First-principles data

PbEuTeO6 (space group P312)
functional: r2SCAN
shortest Te–O bond length: 1.95 Å
shortest Pb–O bond length: 2.22 Å
shortest Eu–O bond length: 2.47 Å

HfPtCuAl (space group F-43m)
functional: r2SCAN
shortest Hf–Cu bond length: 2.73 Å
shortest Hf–Pt bond length: 2.73 Å
shortest Pt–Al bond length: 2.73 Å

V2AuC (space group R-3m)
functional: r2SCAN
shortest V–C bond length: 2.00 Å
shortest V–Au bond length: 2.82 Å

FeCr2TiO6 (space group P1, no. 1)
functional: r²SCAN+U
shortest Ti–O bond length: 1.89 Å
shortest Cr–O bond length: 1.95 Å
shortest Fe–O bond length: 1.99 Å

NbFe2Ni (space group P4/mmm)
functional: r2SCAN
nearest-neighbour spacing d(Fe–Fe): 2.59 Å
shortest Nb–Ni bond length: 2.59 Å

Zr2PTe (space group P6_3/mmc, no. 194)
functional: r2SCAN
shortest Zr–P bond length: 2.58 Å
shortest Zr–Te bond length: 3.02 Å

TiNbGa (space group P6_3/mmc, no. 194)
functional: r2SCAN
shortest Ti–Ga bond length: 2.64 Å
nearest-neighbour spacing d(Nb–Nb): 2.70 Å

Sr2ScO3Cl (space group P4/nmm, no. 129)
functional: r2SCAN
shortest Sc–O bond length: 1.97 Å
shortest Sr–O bond length: 2.40 Å
shortest Sc–Cl bond length: 2.98 Å

RaAc2Mn2O7 (space group I4/mmm)
functional: r²SCAN+U
shortest Mn–O bond length: 2.01 Å
shortest Ac–O bond length: 2.52 Å
shortest Ra–O bond length: 2.83 Å

Sr2Pt2Al (space group Fdd2, no. 43)
functional: r2SCAN
shortest Pt–Al bond length: 2.53 Å
shortest Sr–Pt bond length: 3.13 Å

NaSnF5 (space group C2/c, no. 15)
functional: r2SCAN
shortest Sn–F bond length: 1.93 Å
shortest Na–F bond length: 2.21 Å

Pt12ZnGa3 (space group P4/mmm, no. 123)
functional: r2SCAN
shortest Pt–Ga bond length: 2.74 Å
nearest-neighbour spacing d(Pt–Pt): 2.76 Å
shortest Pt–Zn bond length: 2.76 Å

Sc2Co5GaB2 (space group P4/mbm, no. 127)
functional: r2SCAN
shortest Co–B bond length: 2.05 Å
shortest Co–Ga bond length: 2.50 Å
shortest Sc–B bond length: 2.50 Å

Th2C2S (space group C2/c, no. 15)
functional: r2SCAN
nearest-neighbour spacing d(C–C): 1.39 Å
shortest Th–C bond length: 2.31 Å
shortest Th–S bond length: 2.99 Å

Ca2NiPt3Si4 (space group P-4m2, no. 115)
functional: r2SCAN
shortest Ni–Si bond length: 2.40 Å
shortest Pt–Si bond length: 2.40 Å
shortest Ca–Pt bond length: 3.16 Å

Rb2BeGeBr6 (space group R3, no. 146)
functional: r²SCAN+rVV10
shortest Be–Br bond length: 2.08 Å
shortest Ge–Br bond length: 2.50 Å
shortest Rb–Br bond length: 3.56 Å

TlMnTc2O8 (space group C2/m)
functional: r2SCAN
shortest Tc–O bond length: 1.72 Å
shortest Mn–O bond length: 2.02 Å
shortest Tl–O bond length: 2.87 Å

NaBiCoCl6 (space group P-31c, no. 163)
functional: r²SCAN+U+rVV10
shortest Co–Cl bond length: 2.46 Å
shortest Bi–Cl bond length: 2.71 Å
shortest Na–Cl bond length: 2.80 Å

Sr3CdBr8 (space group C222, no. 21)
functional: r²SCAN+rVV10
shortest Cd–Br bond length: 2.77 Å
shortest Sr–Br bond length: 2.99 Å

Cu12Au3Zn (space group P4/mmm, no. 123)
functional: r2SCAN
nearest-neighbour spacing d(Cu–Cu): 2.55 Å
shortest Cu–Zn bond length: 2.55 Å
shortest Cu–Au bond length: 2.62 Å

K2PuHfO6 (space group Fm-3m)
functional: r²SCAN+U
shortest Pu–O bond length: 2.07 Å
shortest Hf–O bond length: 2.08 Å
shortest K–O bond length: 2.93 Å

Hf3RhGe3 (space group C2/m, no. 12)
functional: r2SCAN
shortest Rh–Ge bond length: 2.40 Å
nearest-neighbour spacing d(Ge–Ge): 2.45 Å
shortest Hf–Ge bond length: 2.72 Å

MnTiTe4 (space group P2/m, no. 10)
functional: r²SCAN+rVV10
shortest Mn–Te bond length: 2.73 Å
shortest Ti–Te bond length: 2.75 Å

RbAg2Cl3 (space group Immm, no. 71)
functional: r²SCAN+rVV10
shortest Ag–Cl bond length: 2.57 Å
shortest Rb–Cl bond length: 3.33 Å